## wollastonite (calcium metasilicate) (P-1), H_i center
the study of a defect (r2SCAN, against HSE06's band edges) results
defect formation energy at mid-gap under the most favorable growth conditions: 1.07 eV